Calculations on Pr3SbTe2 (No. 71) (wavelength: 633, thickness: 10) with DFT-PBEsol yield a yellowness b* of -5, a chroma C* of 6, a share of sunlight that a flat surface absorbs of 56 %, a transmittance of daylight through a film 10 nm thick of 47 %, a width of the hyperbolic range of photon energy of 0.00 eV and a contrast of the reflectance between polarisations at 633 nm of 1 points.